crystal & space group & theory & result \\
\hline
SnGe2 & C2/m & DFT (LDA) & cell volume V (Z = 4) 303.8 Å³ \\
Y$_{11}$GaW$_{12}$O$_{48}$ & Cm, #8 & r2SCAN+U & conventional cell volume 1868 Å³; number of atoms in the cell 144 \\
CdHfO$_{3}$ (cadmium hafnate) & R$\bar{3}$, #148 & DFT-PBEsol & conventional cell volume (hexagonal axes, 30 atoms) 390.1 Å³ \\
Sr$_{2}$Pd$_{6}$GaSn & C2/m, #12 & DFT-r2SCAN & volume of the unit cell 435.6 Å³; number of atoms in the cell 20 \\